Formula & Symmetry & Case & experimental value & Functional & Remark & Result \\
\hline
Sr3Mn2HfO9 & P-3m1 & - & - & r2SCAN+U shifted to the HSE06 gap & - & optical absorption edge at 1 μm⁻¹ (direct transitions only) 3.52 eV; calculated onset energy in excess of the band gap Eg 0.35 eV; optical absorption edge at 10 μm⁻¹ (direct transitions only) 3.73 eV; direct absorption coefficient at 589 nm 0.00 per μm; ideal solar conversion efficiency of a 0.5 micron thick PV cell without phonon-assisted absorption 1.2 % \\
HfP2S6 & R3 & - & - & HSE06+D3 & - & formation energy -0.76 eV per atom \\
Ti3V2Sb(PO4)6 & R3 & - & - & HSE06 & - & calculated Eg (direct) 1.65 eV; calculated E_gap with SO coupling 1.64 eV \\
Ni6GaAl5 & Cmmm & neutral Ga-on-Ni antisite (next to 6 Al and 2 Ga), 36-atom cell & - & r2SCAN & - & mean outward NN displacement Δr around the defect 0.104 Å; largest host-atom relaxation distance 0.123 Å \\
rubidium lead bismuth oxide RbPb2BiO4 & C2, no. 5 & - & - & r2SCAN & - & energy above the convex hull 33 meV per atom; cohesive energy Ec 3.83 eV per atom; density ρ 7.65 g cm⁻³; SOC-corrected formation energy -1.220 eV per atom \\
ruthenium germanide Ru2Ge3 & P-4c2, no. 116 & - & - & HSE06 with spin–orbit coupling & - & 600 K thermoelectric power (TEP) without doping 506 μV/K; 900 K thermoelectric power (TEP) without doping 330 μV/K \\
intermetallic LaMg5 & P6/mmm, no. 191 & - & - & r2SCAN & - & width of the photon-energy range with hyperbolic dispersion 0.00 eV; ⟨ε2^inter⟩ (800–2500 nm) 45 \\
Ca2AgBiTe4 & P2/m & - & - & r2SCAN+rVV10 & - & net spin moment 0.00 μB/atom \\
titanium niobium iron boride Ti2NbFe5B2 & P4/mbm, no. 127 & - & - & r2SCAN & - & unscreened Drude ħω_p 1.97 eV; smallest principal Drude plasma energy ħω_p 1.79 eV; lowest bulk plasmon energy 16.86 eV; solar-weighted absorptance of an optically thick sample 43 %; visible light transmittance of a 10 nm film 11 %; width of the photon-energy range with hyperbolic dispersion 0.00 eV \\
β-RbCrCl3 & C2/m & (100) surface, 18.0 Å film & - & r2SCAN+rVV10 & not the ground state & specific surface energy 0.22 J m-2 \\
cobalt tin fluoride CoSn2F11 & Ibam, no. 72 & - & - & r2SCAN+U & - & hole effective mass along [001] 8.9 m0; a-axis hole effective mass 11 m0; mh* along b 15 m0 \\
intermetallic Zr3IrAu2Zn3 & P-62m, no. 189 & - & - & r2SCAN & - & avg. Bader vol. (Zr) 14.2 Å3; avg. Bader vol. (Ir) 22.6 Å3; avg. Bader vol. (Au) 24.3 Å3; avg. Bader vol. (Zn) 14.7 Å3 \\
potassium yttrium niobium oxide K2YNb5O15 & Cmmm, no. 65 & - & - & r2SCAN & - & volume 13.4 Å^3/atom \\
Sn4S5Te3 & P3m1, no. 156 & - & - & LDA & - & DOS near EF (about ±0.4 eV) 0.390 states/eV per atom \\
intermetallic Ag2AuSn & I-4m2, no. 119 & - & - & r2SCAN & - & first-neighbor distance r(Ag–Ag) 2.95 Å; shortest Ag–Au bond length 2.95 Å; shortest Ag–Sn bond length 2.95 Å \\
germanium disulfide & P63/mmc, no. 194 & - & GeS2 (phase not stated): formation enthalpy -125.4 kJ/mol (298 K) & r2SCAN & doubtful: it includes the strain energy of another functional's geometry & formation energy 0.13 eV per atom \\
C24H20N6O2 & P-1 & - & - & r2SCAN+rVV10 & - & elastic shear modulus 7.1 GPa; Young's modulus E 18.6 GPa; ν 0.31; density ρ 1.51 g cm⁻³; B 14.9 GPa; universal elastic anisotropy index 5.6 \\
orthorhombic lithium magnesium nitride & - & - & - & r2SCAN & - & mh* along b 0.84 m0; hole effective mass along [001] 1.8 m0; a-axis hole effective mass 4.9 m0 \\
Hg8S5Te3 & P3m1 & - & - & PBEsol & - & elastic constant C44 11.73 GPa; Poisson's ratio (Voigt–Reuss–Hill average) 0.372; longitudinal wave speed cL in a polycrystal 2.965 km/s; transverse elastic wave velocity in the polycrystal 1.336 km/s; Debye temperature ΘD from the average sound velocity 146.8 K \\
RbCd(CO3)F & P-6c2 & - & - & r2SCAN & signs depend on the cell's orientation & r22^el -1.53 pm/V \\
potassium barium mercury arsenide KBaHgAs & F-43m, no. 216 & temperature: 300 & - & r2SCAN+rVV10 & - & max. principal κL (300 K, BTE, r2SCAN) 0.47 W m⁻¹ K⁻¹; directionally averaged lattice thermal conductivity κl at 300 K for a monoisotopic composition (Peierls–Boltzmann equation, r2SCAN) 0.47 W m⁻¹ K⁻¹; four-phonon contribution to the total scattering rate of heat-carrying phonons at 300 K (BTE, r2SCAN) 19.8 %; phonon MFP at 50% of cumulative κL at 300 K from the Boltzmann transport equation with r2SCAN 3.1 nm; phononic thermal conductivity κph parallel to the crystallographic a axis at 300 K from the BTE at the r2SCAN level 0.47 W m⁻¹ K⁻¹; lattice thermal conductivity along the b axis at 300 K (BTE, r2SCAN) 0.47 W m⁻¹ K⁻¹ \\
beta-tungsten monoboride & - & - & - & PBEsol & - & lowest Γ-point phonon frequency excluding acoustic modes (imaginary reported as negative) 154.2 cm⁻¹ \\
indium chromium oxide InCrO3 & R-3, no. 148 & at a temperature of 300 K & - & r2SCAN+U & - & 100 × F_cubic/F_harmonic at classical thermal displacements 14; percentage share of four-phonon interactions in the scattering of heat-conducting phonons 4; percentage of lattice thermal conductivity from wave-like tunnelling 1 \\
nickel boride Ni5B2 & C2/c, no. 15 & - & - & r2SCAN & - & plasma frequency ωp 3.38 eV; square root of the mean-square Fermi velocity 2.94 ×10⁵ m/s; resistivity–mean free path product (ρλ) 13.3 ×10⁻¹⁶ Ω m²; lowest Drude plasma frequency 3.08 eV; largest principal value of ωp 3.57 eV; electrical resistivity times electron mean free path (ρ·λ) for transport along the best axis 12.2 ×10⁻¹⁶ Ω m² \\
K3Sr2TcO6 & C2/m & - & - & r2SCAN & - & volume 16.1 Å^3/atom \\
neptunium triiodide & Cmcm, no. 63 & - & - & r2SCAN+rVV10 & - & barrier height for layer gliding 5.00 meV Å⁻²; sliding energy barrier (higher value if there are two interlayer gaps) 5.00 meV Å⁻² \\
copper magnesium oxide Cu2MgO4 & I41/a, no. 88 & Cl_O defect & - & HSE06 & - & E(+1/0) - E_VBM 1.65 eV; E_CBM - E(+1/0) 0.47 eV \\
C9H19NO7 & P1, no. 1 & - & - & r2SCAN+rVV10 & - & main component Vzz of the EFG tensor at N -0.27 ×10²¹ V/m²; nitrogen electric field gradient (EFG) asymmetry parameter 0.71; absolute value of eQV_zz/h at the nitrogen nucleus 0.135 MHz; highest-frequency N NQR line 0.126 MHz \\
orthorhombic gadolinium manganite & - & - & - & LAK & - & formation energy -2.99 eV per atom \\
CuO2Br & - & (11-20) slab, slab thickness of about 9 Å, surface indexed in the ordered cell & - & rVV10 & doubtful & electron work function 5.85 eV \\
cesium copper mercury sulfide CsCuHgS2 & P2/c, no. 13 & - & - & r2SCAN+rVV10 & - & effective mass of electrons 0.67 m0 \\
FeB-type LaCu & - & - & - & r2SCAN & - & one-dimensional r.m.s. amplitude of vibration of lanthanum atoms at 0 K 0.042 Å; one-dimensional r.m.s. amplitude of vibration of copper atoms at 0 K 0.052 Å \\